Computed values

SnDyCsBr6 (P312) was studied in r2SCAN+rVV10, where its in-plane (ab) hole effective mass equals 4.3 mₑ and its hole effective mass along the c axis equals 12 mₑ.
SbO2F (Pnna) was studied in r2SCAN, where its effective mass of holes in the b direction equals 2.0 mₑ, its hole effective mass along the c axis equals 3.8 mₑ and its hole mass along the a-axis equals 8.6 mₑ.
C24H20Cl2N4 (P-1) was studied in r2SCAN+rVV10, where its valence-band hole effective mass at an angle of 7° to a equals 0.97 mₑ, its hole effective mass mh* at 8° to the [01−1] axis equals 4.3 mₑ and its mh* (27° from b) equals 20 mₑ.
Ga2ZnSe2S2 (P1) was studied in r2SCAN, where its hole effective mass mh* at 19° to the [01−1] axis equals 0.31 mₑ, its hole mass along the a-axis equals 1.2 mₑ and its mh* (18° from b*) equals 7.0 mₑ.
Within r2SCAN, AlAgSi2O6 (C2/c) is found to have an out-of-plane hole effective mass (⊥ ab) of 2.0 mₑ, an effective mass of holes in the b direction of 4.4 mₑ and a hole mass along the a-axis of 5.1 mₑ.
β-SeO2 (Pmc21) was studied in r2SCAN+rVV10, where its hole effective mass along the c axis equals 2.0 mₑ, its hole mass along the a-axis equals 2.8 mₑ and its effective mass of holes in the b direction equals 4.9 mₑ.
Ca3CuNi2P4O16 (C2/c) was studied in r2SCAN+U, where its effective mass of holes in the b direction equals 5.3 mₑ.
RbAgPuS3 (P21/m) was studied in r2SCAN+rVV10, where its effective mass of holes in the b direction equals 0.55 mₑ and its hole effective mass mh* at 4° to the [101] axis equals 8.7 mₑ.
Within r2SCAN+rVV10, NbTlH2Cl8 (P-1) is found to have a mh* (14° from b*) of 1.6 mₑ, a valence-band hole effective mass at an angle of 13° to a of 2.4 mₑ and a mh at 5° to the (001) plane normal of 12 mₑ.
Within r2SCAN+U, PdCoP2O7 (C2) is found to have a hole effective mass mh* at 13° to the [10−1] axis of 5.6 mₑ, an effective mass of holes in the b direction of 12 mₑ and a hole effective mass mh* at 12° to the [101] axis of 26 mₑ.
Within r2SCAN+rVV10, Tl3CsCl4 (Cmmm) is found to have an effective mass of holes in the b direction of 0.54 mₑ, a hole effective mass along the c axis of 0.55 mₑ and a hole mass along the a-axis of 0.56 mₑ.
CsF4 (P2_1/c) was studied in r2SCAN, where its valence-band hole effective mass at an angle of 5° to a equals 11 mₑ, its effective mass of holes in the b direction equals 16 mₑ and its mh at 5° to the (001) plane normal equals 35 mₑ.
Ag5LaBa2S6 (C2/m) was studied in r2SCAN, where its effective mass of holes in the b direction equals 0.69 mₑ, its valence-band hole effective mass at an angle of 27° to a equals 2.2 mₑ and its mh at 27° to the (001) plane normal equals 3.5 mₑ.
Within r2SCAN, BiY2K3O6 (C2/m) is found to have a valence-band hole effective mass at an angle of 18° to a of 2.5 mₑ, an effective mass of holes in the b direction of 3.4 mₑ and a mh at 18° to the (001) plane normal of 15 mₑ.
Y2LaN3 (C2/m) was studied in r2SCAN, where its hole effective mass along [10−1] equals 0.48 mₑ, its hole effective mass along [101] equals 0.68 mₑ and its effective mass of holes in the b direction equals 0.73 mₑ.
Mn2O3F (Imma) was studied in r2SCAN+U, where its hole effective mass along the c axis equals 1.7 mₑ, its effective mass of holes in the b direction equals 2.3 mₑ and its hole mass along the a-axis equals 3.3 mₑ.
C9H7NS (P2_12_12_1) was studied in r2SCAN+rVV10, where its effective mass of holes in the b direction equals 9.3 mₑ and its hole effective mass along the c axis equals 37 mₑ.
Ca2Tl2O5 (Cmc2_1) was studied in r2SCAN, where its effective mass of holes in the b direction equals 2.2 mₑ, its hole effective mass along the c axis equals 2.8 mₑ and its hole mass along the a-axis equals 3.1 mₑ.
Within r2SCAN+U, La3Cr2CmV2O12 (Pmm2) is found to have a hole mass along the a-axis of 4.7 mₑ, an effective mass of holes in the b direction of 5.7 mₑ and a hole effective mass along the c axis of 18 mₑ.
Within r2SCAN, zinc orthotitanate (Zn2TiO4) (C2) is found to have a mh at 19° to the (001) plane normal of 3.2 mₑ, a valence-band hole effective mass at an angle of 19° to a of 6.1 mₑ and an effective mass of holes in the b direction of 10 mₑ.
Within r2SCAN+rVV10, BeSiSb2 (I-42d) is found to have an in-plane (ab) hole effective mass of 0.26 mₑ and a hole effective mass along the c axis of 0.27 mₑ.
Within r2SCAN, Sr6CaHfB6O18 (R-3) is found to have an in-plane (ab) hole effective mass of 11 mₑ and a hole effective mass along the c axis of 5.5 mₑ.
Na4TiO4 (P-1) was studied in r2SCAN, where its hole eff. mass (21° from bc-plane normal) equals 16 mₑ, its hole effective mass mh* at 21° to the [011] axis equals 23 mₑ and its hole effective mass mh* at 14° to the [11−1] axis equals 26 mₑ.
Within r2SCAN, alpha-calcium zinc phosphate is found to have a mh at 36° to the (001) plane normal of 2.9 mₑ, a hole eff. mass (30° from bc-plane normal) of 10 mₑ and a mh* (41° from b) of 17 mₑ.